DFT results

Compound, Symmetry, Theory, Fermi-level limit for hole doping measured upward from the top of the valence band [eV], n-type doping limit (E_CBM − EF) [eV]
AlGaP2, I-42d, r2SCAN with HSE06 band edges, -0.29, -0.54